With DFT (PBEsol), we obtain for LiLu2NbO6 (P21/c) a conventional cell volume of 228.2 Å³ and a number of atoms in the cell of 20.

Calculations on monoclinic Cd4ZnSe3S2 (Cm) with PW91 yield a cell volume V of 544.8 Å³, a number of formula units Z of 2 and a volume per atom of 27.24 Å³.

Calculations on orthorhombic In3GaAs2P2 (Pmm2) with r2SCAN meta-GGA yield a volume of the unit cell of 204.9 Å³ and a number of formula units Z of 1.

With DFT (PBEsol), we obtain for monoclinic In5GaSb6 (indium gallium antimonide) (C2) a unit cell volume of 805.4 Å³, a number of atoms in the cell of 24 and a volume per atom of 33.56 Å³.